Calculated properties

According to r2SCAN+rVV10, aluminum zirconium molybdenum sulfide (AlZrMoS<sub>5</sub>) (#29) has a total magnetic moment of 0.00 μB/formula unit. At the LDA level, Hf<sub>2</sub>VS<sub>4</sub>Se<sub>2</sub> (#12) (remark: another spin order may be lower) shows a magnetic moment of 1.05 μB per formula unit. At the r²SCAN level, CuFeCoSnGe (#51) (remark: another spin order may be lower) shows a magnetic moment per formula unit of 1.96 μB. According to BEEF-vdW, the Fe-Co-Ni compound Fe<sub>3</sub>Co<sub>5</sub>Ni<sub>2</sub> (#8) (remark: another spin order may be lower) has a magnetic moment of 16.67 μB per formula unit.